DFT results

1. monoclinic MnCrVSe4 (space group Cm, no. 8): r²SCAN unit-cell volume 283.6 Å³, number of atoms in the cell 14
2. Pd3AgZn (space group C2/m): r²SCAN unit cell volume 300.2 Å³, number of atoms in the cell 20
3. monoclinic Nb2Ti2CN3 (space group P2/m, no. 10): SevenNet-0 (machine-learned potential) unit cell volume (Z = 1) 83.54 Å³
4. C15 ZrMo2 (space group Fd-3m, no. 227): OFR2 volume of the unit cell 431.8 Å³, number of formula units Z 8
5. hexagonal WP (space group P63/mmc, no. 194): r²SCAN unit cell volume (8 atoms) 116.3 Å³
6. tetragonal Sc2BiO4Br (space group P4/mmm, no. 123): MACE-MPA-0 (machine-learned potential) volume of the conventional unit cell 148.9 Å³, number of formula units Z 1
7. orthorhombic Zr3Co2Cu (space group Cmmm, no. 65): EAM (force field) cell volume (Z = 2) 193.4 Å³, volume per atom 16.12 Å³
8. tetragonal SrCu9Sn4 (space group I4/mcm, no. 140): r²SCAN conventional cell volume (Z = 4) 921.2 Å³
9. hexagonal Mg2ZnBN3 (space group P63/mmc, no. 194): GGA-PBEsol volume of the conventional unit cell 169.0 Å³, number of formula units Z 2
10. orthorhombic C2H4N3O4PZn (space group Pca21, no. 29): r2SCAN+rVV10 volume of the unit cell 624.6 Å³, number of formula units Z 4, volume per atom 10.41 Å³
11. tetragonal Ca2AuAl7 (space group P4mm, no. 99): LDA cell volume V 195.1 Å³, number of atoms in the cell 10
12. orthorhombic In4As3Sb (space group Amm2, no. 38): PET-MAD-S 1.6+D3(BJ) (machine-learned potential) unit cell volume 472.2 Å³, number of formula units Z 2, volume per atom 29.52 Å³
13. rhombohedral Pd3TlInSe2 (space group R-3m, no. 166): GGA-PBE volume of the unit cell (hexagonal axes) 443.7 Å³, number of atoms in the cell 21
14. tetragonal Sc3FeZn2 (space group P4/mmm, no. 123): r²SCAN unit cell volume 107.4 Å³, number of formula units Z 1
15. hexagonal LaHg2 (space group P6/mmm, no. 191): r²SCAN cell volume V 80.07 Å³, number of formula units Z 1
16. BaIrGaGe2 (space group Imm2): r²SCAN cell volume 215.6 Å³, number of formula units Z 2
17. hexagonal Nb5Si3B (space group P63/mcm, no. 193): r²SCAN volume of the conventional unit cell 265.9 Å³, number of formula units Z 2
18. tetragonal CaIr2Sn7 (space group I4/mmm, no. 139): GGA-PBEsol unit cell volume 459.6 Å³, number of formula units Z 2
19. trigonal Pt2Ag (space group P-3m1, no. 164): PET-OMAD-S (machine-learned potential) unit cell volume 46.21 Å³, number of formula units Z 1
20. hexagonal ZrNi2In (space group P63/mmc, no. 194): HSE06 cell volume 126.9 Å³, number of formula units Z 2
21. rhombohedral Al2S3 (space group R-3c, no. 167): r²SCAN unit cell volume (hexagonal axes) 515.4 Å³, number of atoms in the cell 30
22. tetragonal NiCu4 (space group I4/m, no. 87): r²SCAN cell volume V (Z = 2) 111.9 Å³, volume per atom 11.19 Å³
23. rhombohedral LiTaO2 (space group R-3m, no. 166): r2SCAN+rVV10 cell volume V (hexagonal axes) 112.0 Å³, number of formula units Z 3
24. ZrRuN (space group P4/nmm): r²SCAN cell volume V (6 atoms) 77.01 Å³, volume per atom 12.84 Å³